First-principles data

formula & space group & case & theory & median mean free path of heat-carrying phonons [nm] & median v$_{g}$ of heat-carrying phonons [km s⁻¹] & median lifetime of the phonons responsible for heat conduction [ps] \\
\hline
cubic La$_{3}$Y$_{2}$Ga$_{3}$O$_{12}$ & Ia$\bar{3}$d, No. 230 & for T = 600 K & r2SCAN & 35 & 3.0 & 8.5 \\
hexagonal SrScSi$_{4}$N$_{7}$ & P6$_{3}$mc, No. 186 & for T = 600 K & r2SCAN & 17 & 4.5 & 4.6 \\